{"formula": "orthorhombic ordered Zr0.75Ti0.25O2", "sg": "C222", "xc": "MACE-MPA-0 (machine-learned potential)", "volume of the unit cell [Å³]": 340.6, "number of atoms in the cell": 24}
{"formula": "tetragonal Ag8 Tl1", "sg": "I4/mmm", "xc": "GFN1-xTB (tight binding)", "volume of the unit cell (18 atoms) [Å³]": 354.1}